Calculated properties

BaLa2CoO5 (space group Immm) | r²SCAN+U | closest Co–O contact distance: 1.93 Å | closest La–O contact distance: 2.41 Å | closest Ba–O contact distance: 3.02 Å
CuCaBaO₃ (space group C2/m, monoclinic) | r²SCAN+U | closest Cu–O contact distance: 1.94 Å | closest Ca–O contact distance: 2.39 Å | closest Ba–O contact distance: 2.55 Å
AlFe₆Ti₅ (space group Immm, orthorhombic) | DFT (r2SCAN) | closest Ti–Fe contact distance: 2.48 Å | closest Fe–Al contact distance: 2.54 Å
ZnCoMn₂ (space group P4mm, tetragonal) | DFT (r2SCAN) | closest Co–Zn contact distance: 2.50 Å | closest Mn–Co contact distance: 2.51 Å | first-neighbor distance r(Mn–Mn): 2.61 Å
Au₆Cu₅Sb (space group P2/m, monoclinic) | DFT (r2SCAN) | closest Cu–Au contact distance: 2.62 Å | closest Au–Sb contact distance: 2.86 Å
Bi2In2Se5 (space group P-3m1) | r²SCAN+rVV10 | closest Bi–Se contact distance: 2.85 Å | closest In–Se contact distance: 2.91 Å
V₅MnMgO₁₂ (space group P1, triclinic) | r²SCAN+U | closest V–O contact distance: 1.71 Å | closest Mn–O contact distance: 2.08 Å | closest Mg–O contact distance: 2.10 Å
SnGa₂Mg (space group P4/mmm, tetragonal) | DFT (r2SCAN) | closest Ga–Sn contact distance: 3.04 Å | closest Mg–Ga contact distance: 3.04 Å